First-principles data

Task: estimate the DFT-r2SCAN result for Mg2AgZn6 (space group C2/m).
Answer: plasma frequency 6.29 eV, rms Fermi velocity 10.5 ×10⁵ m/s, resistivity times mean free path 13.8 ×10⁻¹⁶ Ω m², lowest plasma frequency 5.67 eV, highest plasma frequency 6.80 eV and resistivity times mean free path along best axis 11.9 ×10⁻¹⁶ Ω m²

Q: What does r2SCAN+rVV10 give for Ca2ScHfBi4 (space group P2/m)?
A: The resistivity times mean free path along worst axis is 72.6 ×10⁻¹⁶ Ω m².

Task: estimate the r2SCAN+rVV10 result for Ba2RhGa (space group R3m).
Answer: permittivity at 633 nm (ε1) -0.68 and permittivity at 633 nm (ε2) 11

Q: What does r2SCAN+rVV10 give for ethanol (C2H6O) (space group Pc)?
A: The energy above hull is 95 meV/atom, the cohesive energy is 3.99 eV/atom and the density is 1.12 g/cm³.

Q: What does DFT-r2SCAN give for BiRhTiO6 (space group P312) (at 600 K)?
A: The frequency below which heat is carried (50%) is 61 cm-1 and the frequency below which heat is carried (90%) is 165 cm-1.

Task: estimate the mBEEF result for ZrW2NbC4 (space group C2/m) (+0.8% biaxial strain in the (001) plane).
Answer: calculated band gap 0.00 eV

Task: estimate the DFT-r2SCAN result for a (001)-oriented surface of GdTl (space group P4/mmm) (top layer a half-occupied layer of Gd, then Tl).
Answer: moment within spheres of topmost atoms (Gd) 7.39 μB

Task: estimate the DFT-r2SCAN result for crystalline PtTa on amorphous ZrO2 with 7 O/nm² between them (remark: a learned potential made the glass; this method failed its lab check).
Answer: effective work function 4.355 eV

Q: What does DFT-r2SCAN give for Y2GeS5 (space group P2_1/c)?
A: The electron density of states mass is 1.3 m_e, the effective density of conduction states at 300 K is 3.7e+19 per cm³, the distance to the next conduction band is 0.18 eV, the hole mass is 1.4 m_e, the hole density of states mass is 2.3 m_e and the effective density of valence states at 300 K is 8.8e+19 per cm³.

Q: What does HSE06 with spin–orbit coupling give for p-type conduction in Pb3GeO5 (space group P2_1)?
A: The Seebeck coefficient at 600 K (doping 1e+18 per cm³) is 680 μV/K, the Seebeck coefficient at 600 K (doping 1e+19 per cm³) is 482 μV/K, the Seebeck coefficient at 600 K (doping 1e+20 per cm³) is 289 μV/K and the Seebeck coefficient at 600 K (doping 1e+21 per cm³) is 120 μV/K.

Task: estimate the r2SCAN+rVV10 result for Cs2(O2)Cl (space group C2/m).
Answer: hole mass (at 14° from c) 5.0 m_e, hole mass (at 14° from the normal to the bc plane) 7.6 m_e and hole mass (along b) 16 m_e

Task: estimate the DFT-r2SCAN result for Ta2Ru3Sn2 (space group R3m).
Answer: powder d 97.5 pm/V, largest d with pump and harmonic polarised alike 230 pm/V and Miller ratio 0.007 pm/V

Q: What does DFT (LDA) give for FeRh4Si2 (space group R-3m)?
A: The density of states within about 0.2 eV of the Fermi level is 0.541 states/eV per atom, the spin polarisation near the Fermi level is -24.54 % and the largest spin moment on one atom is 2.833 μB.

Task: estimate the HSE06 with spin–orbit coupling result for n-type conduction in Ca2YNbO6 (space group P2_1/c).
Answer: Seebeck coefficient at 300 K (doping 1e+18 per cm³) -517 μV/K, Seebeck coefficient at 300 K (doping 1e+19 per cm³) -323 μV/K, Seebeck coefficient at 300 K (doping 1e+20 per cm³) -164 μV/K and Seebeck coefficient at 300 K (doping 1e+21 per cm³) -101 μV/K

Task: estimate the DFT-r2SCAN result for ThAs (space group Pm-3m).
Answer: electrons per atom (filled shells, Th 6d) 2.7, electrons per atom (filled shells, Th 5f) 0.5, band centre from the Fermi level (filled shells, Th 5f) -1.93 eV, electrons per atom (filled shells, As 4s) 1.5, band centre from the Fermi level (filled shells, As 4s) -10.69 eV and electrons per atom (filled shells, As 4p) 3.6

Task: estimate the r2SCAN+U+rVV10 result for YbCo(OH)2Cl2 (space group Pm).
Answer: volume 14.5 Å³/atom